RaSrI4 in P2_12_12_1 was studied in HSEsol, where its formation energy per atom equals -1.91 eV/atom.

Hf4In5Al in P4/m was studied in r2SCAN meta-GGA, where its formation energy per atom equals -0.27 eV/atom.

TlTaF6 in R-3 was studied in r2SCAN meta-GGA, where its formation energy per atom equals -3.21 eV/atom.

Cu2TiSn in P63/mmc was studied in r2SCAN meta-GGA, where its formation energy per atom equals -0.12 eV/atom.

InTa3Se6 in P-62m was studied in r2SCAN meta-GGA, where its formation energy per atom equals -0.87 eV/atom.

Hf(CN2)2 in P42/mnm was studied in DFT (PBE), where its formation energy per atom equals -0.48 eV/atom.

Within r2SCAN+rVV10, RbGeClF2 in P2_1/m is found to have a formation energy per atom of -2.29 eV/atom.

NbSe2 in P-3m1 was studied in r2SCAN+D4, where its formation energy per atom equals -0.96 eV/atom.

Within r2SCAN+rVV10, LiMgSb in Pnma is found to have a formation energy per atom of -0.62 eV/atom.

LuPtSn in P-62m was studied in r2SCAN meta-GGA, where its formation energy per atom equals -1.13 eV/atom.

Within DFT (PBE), Hf2Pt2Au in P4/mbm is found to have a formation energy per atom of -0.90 eV/atom.

GdNi3B2 in P6/mmm was studied in r2SCAN meta-GGA, where its formation energy per atom equals -0.42 eV/atom.

Within r2SCAN+rVV10, GeH4 in Imm2 is found to have a formation energy per atom of 0.23 eV/atom.

ThSbTe in Immm was studied in r2SCAN+D4, where its formation energy per atom equals -1.18 eV/atom.

CaCrSiS4 in I-4 was studied in r2SCAN+rVV10, where its formation energy per atom equals -1.28 eV/atom.

LiYBi2 in P4/nmm was studied in r2SCAN meta-GGA, where its formation energy per atom equals -0.73 eV/atom.

Within DFT (PBEsol), PdRuGe in F-43m is found to have a formation energy per atom of -0.14 eV/atom.

Mg2ScCr3O8 in C2 was studied in r2SCAN meta-GGA, where its formation energy per atom equals -2.86 eV/atom.

Within r2SCAN meta-GGA, Cu3Be2F13 in R-3 is found to have a formation energy per atom of -2.26 eV/atom.

CsCaTaO4 in P2_1/m was studied in r2SCAN meta-GGA, where its formation energy per atom equals -2.95 eV/atom.

Mn2V3O8 in R-3 was studied in r2SCAN meta-GGA, where its formation energy per atom equals -2.38 eV/atom.

ordered YSc2Al0.5Ga0.5N4 in P1 was studied in PET-MAD-S 1.6 (machine-learned potential), where its formation energy per atom equals -1.72 eV/atom.

Within HSE06+D3, NbVO4 in I4_1md is found to have a formation energy per atom of -2.73 eV/atom.

Within r2SCAN meta-GGA, Cs5AuSn4 in I-4 is found to have a formation energy per atom of -0.37 eV/atom.